DFT results

| compound | symmetry | case | functional | remark | volume [Å³ per atom] |
|---|---|---|---|---|---|
| V3AuC | Pm-3m | - | r2SCAN meta-GGA | - | 12.9 |
| In₃O₄P | P6₃ | - | r2SCAN meta-GGA | - | 18.1 |
| CoPd₅ | P-6m2 | +0.8% isotropic strain within the (0001) plane | GGA-PBEsol | - | 14.2 |
| GeSbScTe₄ | Cm | - | rev-vdW-DF2 | - | 30.6 |
| Ni3Pd3Ga2 | Pmmm | - | HSEsol | doubtful | 12.9 |
| Sn₃Y₃Zn | C2/m | - | r2SCAN meta-GGA | - | 25.4 |
| AlBNAs | R3m | -3% biaxial strain in the (11-20) plane | r2SCAN meta-GGA | - | 11.8 |
| Ba3Hf2O7 | I4/mmm | +0.75% biaxial strain in the (100) plane | r2SCAN meta-GGA | - | 16.0 |
| GdMo5O8 | P21/c | - | r2SCAN+U | - | 12.7 |
| AuPd | P3m1 | - | HSEsol+SOC | - | 15.7 |
| MgLaAgSiGe | C2221 | - | SevenNet-0 (machine-learned potential) | - | 21.1 |
| Si3N | Cmmm | at 3 GPa | rev-vdW-DF2 | - | 23.8 |
| Al₄Cu₂NbW | C222 | C222 atomic arrangement | PET-OMAD-S (machine-learned potential) | - | 14.4 |
| CdCuNaS₂ | P3m1 | P = 6 GPa | r2SCAN+rVV10 | - | 17.9 |
| Ac₂InO₆Rb₃ | C2/m | - | r2SCAN meta-GGA | - | 19.3 |
| Li₄MnO₁₆P₄V₃ | Pm | - | r2SCAN+U | - | 10.5 |